Formula & Space group & Case & Theory & Remark & Result \\
\hline
triclinic Na2Mg(SO4)2·16H2O & P-1, #2 & - & r2SCAN+rVV10 & - & elastic modulus c11 43.7 GPa; elastic modulus c12 21.1 GPa; elastic modulus c13 23.9 GPa; elastic modulus c22 43.4 GPa; elastic modulus c23 23.8 GPa; elastic modulus c33 43.4 GPa \\
orthorhombic PrNHCl(001) surface & Pnma, #62 & - & r2SCAN+rVV10 & - & surface energy per unit area 0.44 J/m^2 \\
SrAu2S4 & I41/a & - & r2SCAN meta-GGA & - & electron effective mass for density of states calculations 1.2 m_0; effective density of states in the conduction band at 300 K 3.2e+19 cm⁻³; energy of the next conduction band above the lowest one 0.75 eV; effective hole mass 2.3 m_0; m_dh* 4.9 m_0; valence band effective density of states N_v at 300 K 2.7e+20 cm⁻³ \\
brannerite cadmium metavanadate & - & O_i center & r2SCAN with HSE06 band edges & - & unpaired electron number in the q = +4 state 0.00; unpaired electron number in the q = +3 state 1; unpaired electron number in the q = +2 state 0.00; unpaired electron number in the q = +1 state 1; unpaired electron number in the q = 0 state 0.00; unpaired electron number in the q = -2 state 0.00 \\
LiTaO3 & Pnma & (011) surface, ending in O over half a plane of Li and TaO & r2SCAN meta-GGA & - & calculated E_gap at the surface 3.18 eV \\
trigonal MgBe2P2 & P-3m1, #164 & - & r2SCAN with spin–orbit coupling & The undoped crystal's own electrons and holes change the coefficient by 10 μV/K or more up to 10¹⁸ per cm³ at 900 K, and the second set's often at heavier doping and lower temperature too. Those values hang on the gap, and on giving electrons and holes the same relaxation time. r2SCAN usually makes a gap too narrow. HSE06 gives these bands a gap of 1.26 eV & ratio of electrical conductivity to relaxation time at 600 K without doping 0.00020 ×10¹⁸ per Ω m s; ratio of electrical conductivity to relaxation time at 900 K without doping 0.012 ×10¹⁸ per Ω m s \\
monoclinic Ni2Fe & P2/m, #10 & +5.4% [010]/[001] shear strain & DFT (PBEsol) & - & average nearest-neighbor distance ⟨d_NN⟩ 2.411 Å; shortest Ni–neighbor distance in the first coordination shell 2.402 Å; longest Ni–neighbour distance in the first coordination sphere 2.542 Å \\
C16H14N2OS & P21 & - & r2SCAN+rVV10 & - & elastic modulus c46 1.0 GPa \\
tetragonal CrMnRh4Al2 & P4/mmm, #123 & Ni_Cr center, site fraction 1/4 & r2SCAN meta-GGA & - & lattice constant a 4.229 Å; unit-cell edge length c 6.009 Å; average distance from the dopant site to its 8 nearest neighbors 2.574 Å; atomic volume change ΔΩ/Ω_0 -0.500 % \\
monoclinic hafnia & - & Al_Hf–Sr_Hf center & r2SCAN meta-GGA & the host may rearrange around Al_Hf–Sr_Hf(-1) & transition level ε(1−/3−) measured from the VBM 1.18 eV \\
tetragonal NbMnRu2 & P4/mmm, #123 & - & r2SCAN meta-GGA & - & closest Mn–Ru contact distance 2.68 Å; closest Nb–Ru contact distance 2.69 Å \\
tetragonal LiMgBN2 & I-4m2, #119 & - & r2SCAN meta-GGA & - & orientationally averaged electronic relative permittivity ε_r,∞ 2.997; n_∞ (orientational average) 1.731; refractive index difference n_e − n_o 0.225 \\
rhombohedral LiSc4Al3 & R-3m, #166 & - & r2SCAN meta-GGA & - & bulk elastic modulus 70 GPa \\
triclinic CsZnVP6O18 & P1, #1 & - & r2SCAN+U & - & elastic modulus c24 -9.9 GPa; elastic modulus c25 -6.6 GPa; elastic modulus c26 10.2 GPa; elastic modulus c34 3.7 GPa; elastic modulus c35 -9.1 GPa; elastic modulus c36 5.8 GPa \\
Cu2In4SbPSe4 & C222 & on the lattice of Cu2In4SbPTe4 & r2SCAN meta-GGA & - & minimum optical phonon frequency ω_min at the Γ point (imaginary modes negative) 32.26 cm-1 \\
AuCu3-type PuAl3 & - & - & r2SCAN meta-GGA & - & calculated energy band gap 0.00 eV \\
ZrNb2Sb & Cmcm & 121Sb Mössbauer spectrum & r2SCAN meta-GGA & - & δ(Sb) relative to InSb 2.28 mm/s; antimony nuclear quadrupole coupling e²Qq -0.73 mm/s; V_zz at the Sb nucleus 1.67 ×10²¹ V/m²; quadrupole asymmetry parameter for antimony 0.40 \\
monoclinic Rb2Ce2MnSe6 & C2/m, #12 & - & r2SCAN+rVV10 shifted to the HSE06 gap & - & refractive index for 589 nm light polarised parallel to the b-axis 2.10; index of refraction for 589 nm light polarized perpendicular to the bc-plane 2.29; c-axis refractive index at 589 nm 2.36 \\
trigonal CaMg2As2 & P-3m1, #164 & Li_Mg center & HSE06 hybrid DFT & - & acceptor ionization energy (0/1−) 0.03 eV; transition level ε(0/1−) measured down from the CBM 1.88 eV \\
RbCe2S4 & Pnma & - & r2SCAN+rVV10 & - & V_zz at the Rb nucleus -2.02 ×10²¹ V/m²; quadrupole asymmetry parameter for rubidium 0.75; magnitude of C_Q(Rb) 6.52 MHz; maximum rubidium nuclear quadrupole resonance (NQR) frequency 3.55 MHz \\
KPuBr5 & C2/c & - & r2SCAN+rVV10 & - & absolute local spin moment on Pu including SOC 3.81 Bohr magnetons \\
orthorhombic Sc2Pt2Ge3 & Cmcm, #63 & - & HSE06 hybrid DFT & - & D(E) averaged from about 0.4 eV below to about 0.4 eV above E_F 0.297 states/eV per atom \\
orthorhombic Y3GeO7 & C2221, #20 & - & GW (G0W0 from r2SCAN) & - & calculated energy band gap 1.68 eV \\
hexagonal caesium cadmium chloride & - & - & r2SCAN+rVV10 & - & closest Cd–Cl contact distance 2.59 Å; closest Cs–Cl contact distance 3.69 Å \\